| Formula | Space group | Functional | Plasma energy [eV] | rms electron group velocity at E_F [×10⁵ m/s] | Figure of merit ρ_0λ [×10⁻¹⁶ Ω m²] | Minimum plasma frequency [eV] | Largest intraband plasma frequency [eV] | ρλ along the most favorable axis [×10⁻¹⁶ Ω m²] |
|---|---|---|---|---|---|---|---|---|
| SrMg5Sn2 | Immm, orthorhombic | r2SCAN | 2.54 | 4.71 | 38.9 | 2.17 | 2.74 | 34.4 |